Computed values

At the r2SCAN+rVV10 level, the 121Sb Mössbauer spectrum of Cs2InSbI6 (R-3, No. 148) shows an isomer shift (IS) at the Sb site relative to InSb of -7.48 mm/s.
At the r2SCAN level, YGeSbTe4 (Pnma, No. 62) shows a D_calc of 5.42 g/cm^3, an energy above the lowest-energy combination of other phases of 44 meV per atom and an atomisation energy per atom of 3.43 eV per atom.
At the r2SCAN+rVV10 with HSE06 band edges level, ZrO2-terminated BaZrO3 (001) covered by Pd (001) shows an electron barrier height of 2.32 eV.
At the r2SCAN level, Hf3Ni2PdAl3 (P-62m, No. 189) shows an unsigned quadrupole coupling constant (QCC) of Ni of 17.1 MHz, a Ni NQR frequency ν_NQR (highest line) of 8.56 MHz, a Pd-site Vzz of 7.91 ×10²¹ V/m², an EFG asymmetry parameter η at the Pd site of 0.00, an unsigned quadrupole coupling constant (QCC) of Pd of 126 MHz and a Pd NQR frequency ν_NQR (highest line) of 37.9 MHz.
According to r2SCAN, selenium(VI) oxide (Pnna, No. 52) has a lowest q = 0 optical phonon frequency ν_opt (minus sign if imaginary) of 88.83 cm⁻¹.
According to r2SCAN, WRu5Ga4 (P4/mmm, No. 123) has a product of resistivity and electron mean free path along the least favourable axis of 27.4 ×10⁻¹⁶ Ω m².
At the r2SCAN with HSE06 band edges level, a Ba vacancy in BT2 (Pnma, No. 62) shows a number of unpaired electrons in the +4 charge state of 0.00, a number of unpaired electrons in the +3 charge state of 1, a number of unpaired electrons in the +2 charge state of 2, a number of unpaired electrons in the +1 charge state of 1, a number of unpaired electrons in the 0 charge state of 0.00 and a number of unpaired electrons in the -2 charge state of 0.00.
According to r2SCAN+rVV10, Sr2Ag2USe5 (C2/m, No. 12) has a magnetic moment per atom of 0.0 Bohr magnetons per atom.
According to r2SCAN with HSE06 band edges, a Sr vacancy in SrCF (C2/m, No. 12) (at the allowed chemical potentials that minimize its formation energy) (remark: further charges may be stable) has a ΔEf(q = +1) with the Fermi energy at the VBM of 1.83 eV, a ΔEf(q = 0) with the Fermi energy at the VBM of 4.04 eV, a ΔEf(q = -1) with the Fermi energy at the VBM of 8.28 eV and a ΔEf(q = -2) with the Fermi energy at the VBM of 11.73 eV.
According to r2SCAN, the (10-11) surface of AlB2-type ZrB2 (P6/mmm) (ending in B over Zr) has a displacement of surface boron atoms away from the middle of the slab of -0.14 angstrom.
According to HSE06 + spin-orbit coupling, electron carriers in huntite-type YSc3(BO3)4 (remark: The electrons are so heavy that they may hop rather than move in bands, which the calculation assumes) has a Seebeck coefficient α for a doping density of 1e+18/cm³ at room temperature of -780 uV/K, a Seebeck coefficient α for a doping density of 1e+19/cm³ at room temperature of -582 uV/K, a Seebeck coefficient α for a doping density of 1e+20/cm³ at room temperature of -384 uV/K and a Seebeck coefficient α for a doping density of 1e+21/cm³ at room temperature of -186 uV/K.
According to GW (G₀W₀@HSE06), W2CrSe4Te2 (P3m1) (-2.4% uniaxial strain along [0001]) (remark: not the ground state; doubtful: the differences between the cells may be largely numerical noise or rounding) has a calculated direct gap Eg,dir of 1.083 eV.
According to r2SCAN+rVV10 shifted to the HSE06 gap, GdICl2 (C2/m, No. 12) has a RI (long-wavelength limit) of 1.82, a high-frequency dielectric constant ε∞ of 3.32, an optical constant n at 589 nm of 1.86, a long-wavelength birefringence of 0.088, a birefringence at a wavelength of 589 nm of 0.101 and an Abbe number of 31.
At the r2SCAN+rVV10 level, Ba2Cu2Se2S (C2/m, No. 12) shows an average volume per atom of 24 Å³/atom.
At the r2SCAN level, Cu2VO5 (Pnnm, No. 58) shows an electron effective mass along a of 1.9 mₑ, a conduction-band effective mass along b of 8.3 mₑ and a me*[001] of 8.5 mₑ.
According to r2SCAN+rVV10, C5H11Cl3GaN (P-1) has a distance to the convex hull of 58 meV per atom, an atomisation energy per atom of 4.07 eV per atom and a D_calc of 1.79 g/cm^3.
According to rVV10, YGaTe3 (Cmc21, No. 36) (remark: doubtful: the gap is so narrow that the bands may be inverted) has a hole conductivity effective mass (directional harmonic mean) of 0.317 mₑ.
At the PBEsol level, a Si-for-Al substitution (site 1 of 5) in NiAg4Al5 (Pm, No. 6) (1/20 substitution) shows a substitution energy E_sub of 0.8 eV.
According to HSE06, NaLiMnTe2 (P3m1, No. 156) has a calculated smallest direct band-gap energy Eg,dir of 2.71 eV and a calculated energy gap including spin-orbit interaction of 2.42 eV.
According to HSE06, interstitial N in a-O-In-Ga-Zn (14.3 at.% In, 14.3 at.% Ga and 14.3 at.% Zn, balance O) (remark: this method failed its lab check; a learned potential made the glass) has a site-to-site spread (1σ) of the (+1/0) transition level above the valence band maximum of 0.29 eV, a site-to-site spread (1σ) of the (0/-1) transition level above the valence band maximum of 0.46 eV and a site-to-site spread (1σ) of the (+1/-1) transition level above the valence band maximum of 0.23 eV.
At the r2SCAN level, dehydrated dioptase (copper(II) metasilicate) shows a shortest Si–O distance of 1.62 angstrom and a shortest Cu–O distance of 1.91 angstrom.
At the PBEsol level, potassium silyl (P21/m, No. 11) shows a lowest q = 0 optical phonon frequency ν_opt (minus sign if imaginary) of 71.41 cm⁻¹, a ⟨ε∞⟩ of 4.343 and an orientationally averaged refractive index in the long-wavelength limit of 2.084.
According to r2SCAN+U, Sr3LaMn2W2O12 (P21, No. 4) has a number of electrons in occupied 5d states per La atom of 1.1, a DOS-weighted average of E − E_VBM over occupied La 5d states of -5.17 eV, a number of electrons in occupied 4f states per La atom of 0.2, a DOS-weighted average of E − E_VBM over occupied La 4f states of -4.09 eV, a number of electrons in occupied 3d states per Mn atom of 5.2 and a DOS-weighted average of E − E_VBM over occupied Mn 3d states of -3.59 eV.
At the r2SCAN+rVV10 level, Sr2CaAs2 (Ibam, No. 72) (for T = 300 K) shows a third-order force as a percentage of the second-order force for classical thermal displacements of 18, a percent 4-phonon contribution to τ⁻¹ of heat-carrying phonons of 14 and a percentage contribution of tunneling to thermal conductivity of 11.
At the rVV10 level, a freestanding sheet of ordered W0.5Mo0.5S0.5Se1.5 (P21/m, No. 11) (4 monolayers) shows a cleaving energy of 0.5 J m-2.
According to r2SCAN+rVV10, amorphous Si63Al28B9 oxynitride with 37% N (remark: a learned potential made the glass) has an electronic dielectric constant of 2.97 and a total static dielectric constant of 6.56.
According to r2SCAN+rVV10, SrGaAlSe4 (P4/nbm) (at 300 K) has an a-axis lattice thermal conductivity of a single 100 nm grain of 1.5 W/(m·K), a b-axis lattice thermal conductivity of a single 100 nm grain of 1.5 W/(m·K) and a phonon thermal conductivity in the c direction inside one 100 nm grain of 3.1 W/(m·K).
According to r2SCAN, Ga6N2P2BiSb (P1) has a B0 of 83 GPa.
According to r2SCAN+rVV10, NiPdTe4 (P2/m, No. 10) has a bandwidth of hyperbolic dispersion of 0.00 eV and a mean imaginary part of the interband dielectric function from 800 to 2500 nm of 51.
At the HSE06 level, SrNpO4 (C2/m, No. 12) shows a calculated smallest direct band-gap energy Eg,dir of 2.81 eV.
At the r2SCAN level, Cu2AlSe2S (Cc) shows a C11 of 119 GPa, a C12 of 59.5 GPa, a C13 of 53.5 GPa, a C22 of 122 GPa, a C23 of 50.3 GPa and a C33 of 126 GPa.
According to r2SCAN+U, GeV2O6 (P-1, No. 2) has a distance to the convex hull of 61 meV per atom and a D_calc of 4.83 g/cm^3.